Calculated properties

rubidium calcium arsenide RbCaAs in P4/nmm, No. 129 | phonons at Γ and the response to a field (r²SCAN+rVV10) | ε_static as supplied to AMSET: 10.9 | effective polar phonon energy: 16 meV
BiInS3 in P21/m | phonons at Γ and the response to a field (r²SCAN+rVV10) | ε_static as supplied to AMSET: 35.0 | effective polar phonon energy: 30 meV
AsCd4P3Sb4 in C2, No. 5, temperature: 600, bands: hse06, carriers: electrons, doping: 19 | phonons at Γ and the response to a field (r²SCAN) | ε_static as supplied to AMSET: 13.5 | effective polar phonon energy: 16 meV
Mg2ZnAs2 in P3m1, temperature: 900, bands: hse06, carriers: holes, doping: 19 | phonons at Γ and the response to a field (r²SCAN+rVV10) | ε_static as supplied to AMSET: 24.7 | effective polar phonon energy: 30 meV
sodium copper telluride Na3CuTe2 in Pnma, No. 62 | phonons at Γ and the response to a field (r²SCAN+rVV10) | ε_static as supplied to AMSET: 9.4 | effective polar phonon energy: 21 meV
CdInSbTe in R3m, No. 160 | phonons at Γ and the response to a field (r²SCAN+rVV10) | ε_static as supplied to AMSET: 13.6 | effective polar phonon energy: 21 meV
O6PdSrTe in P-31c, No. 163, temperature: 600, bands: hse06, carriers: electrons, doping: 19 | phonons at Γ and the response to a field (r²SCAN+rVV10) | ε_static as supplied to AMSET: 9.4 | effective polar phonon energy: 43 meV